formula; symmetry; system; theory; remark; zero phonon line (hole capture at charge +1) [eV]; mean phonon energy (hole capture at charge +1) [meV]
Ba2ScO3F; I4mm; missing O atom (VO), at (0, 0.5, 0.14) on the 4b Wyckoff position; r²SCAN with HSE06 band edges; further charges may be stable; 2.83; 49